At the r2SCAN+rVV10 with HSE06 band edges level, hexagonal Li₃P(0001) deposited on rhombohedral Al₂O₃(0001) shows a valence band step from Al₂O₃ to Li₃P of 3.20 eV and a conduction band step from Al₂O₃ to Li₃P of -3.71 eV. At the r²SCAN level, hexagonal Al3 Cu1 Ni2 Zr3 (P-62m, hexagonal) shows an absorptive part of the interband relative permittivity at 0.5 eV of 31, an absorptive part of the interband relative permittivity at 0.75 eV of 44, an absorptive part of the interband relative permittivity at 1 eV of 34, an absorptive part of the interband relative permittivity at 1.25 eV of 38, an absorptive part of the interband relative permittivity at 1.5 eV of 31 and an absorptive part of the interband relative permittivity at 2 eV of 29.